Computed values

Er2CoGe2 [C2/m] was studied in DFT (r2SCAN), where its first-neighbor distance r(Co–Ge) equals 2.37 angstrom and its first-neighbor distance r(Er–Ge) equals 2.89 angstrom. Mg1 Pd12 Y3 [No. 123] was studied in DFT (r2SCAN), where its Y 4d electron count per atom (filled states) equals 2.0, its centre of gravity of the occupied Y 4d states with respect to the Fermi energy equals -2.79 eV, its Pd 4d electron count per atom (filled states) equals 9.4 and its centre of gravity of the occupied Pd 4d states with respect to the Fermi energy equals -2.55 eV. Within r²SCAN+U, As2 Ce1 Mn1 O8 [No. 119] (evaluated at temperature T = 300 K) is found to have a median free path of the heat carriers of 10 nm, a median group velocity of heat-carrying phonons of 2.6 km/s and a median heat-carrier lifetime of 2.8 ps. Mo1 N4 Ti3 [No. 166] was studied in MACE-MPA-0 (machine-learned potential), where its lowest Γ-point phonon frequency excluding acoustic modes (imaginary reported as negative) equals 110.5 1/cm. Interstitial Li in LiScO2 [I41/amd] (in the growth that favours it most) was studied in r²SCAN with HSE06 band edges (remark: further charges may be stable), where its E_form (EF at midgap) equals -0.53 eV. Within r²SCAN+U, Mo1 O7 Y3 [No. 20] is found to have a calculated density of 5.48 g/cc. Within DFT (r2SCAN), Ca2 Hf3 O8 [No. 12] (evaluated at temperature T = 600 K) is found to have a frequency ω at which the normalized cumulative κL reaches 50% of 54 1/cm and a frequency ω at which the normalized cumulative κL reaches 90% of 181 1/cm. Within DFT (PBEsol), Pd7 Tl1 [No. 225] is found to have a bulk elastic modulus of 184 GPa. Ba1 O6 Pu1 Y1 [No. 163] was studied in r²SCAN+U, where its local magnetic moment on Pu equals 1.25 μ_B and its local magnetic moment on O equals -0.08 μ_B. Within r²SCAN+rVV10, Ag1 Bi1 Sn2 Te4 [No. 10] is found to have an electronic density of states at the Fermi level N(EF) of 0.12 per eV per atom. Within r²SCAN+rVV10, Y3Sb2As [P-3m1] is found to have an average QTAIM charge of Y of 1.76 e, an average QTAIM charge of Sb of -1.71 e and an average QTAIM charge of As of -1.86 e. Ru1 Si1 V2 [No. 91] was studied in DFT (r2SCAN), where its shear modulus equals 134 GPa and its Young's modulus (Y) equals 340 GPa. Within DFT (r2SCAN), Cs3NaW2O8 [P-3m1] is found to have a shear modulus of 12.0 GPa, a Young's modulus (Y) of 31.2 GPa, a ν of 0.31, a calculated density of 5.27 g/cc, a bulk modulus (K) of 26.6 GPa and a universal elastic anisotropy index of 2.0. Sr3V2H2O5 [Immm] (at 600 K) was studied in DFT (r2SCAN), where its median free path of the heat carriers equals 18 nm, its median group velocity of heat-carrying phonons equals 3.7 km/s and its median heat-carrier lifetime equals 3.8 ps. BaVO3 [Pm-3m] was studied in DFT (PBEsol), where its DOS near EF (about ±0.2 eV) equals 0.339 states/eV per atom, its spin polarization around the Fermi energy equals 11.53 % and its maximum local spin moment equals 0.269 μ_B. Within DFT (r2SCAN), Ca2 Ge4 Ir3 Mg1 [No. 115] is found to have a bandwidth of hyperbolic dispersion of 0.00 eV and an average imaginary part of the interband relative permittivity (800–2500 nm) of 43.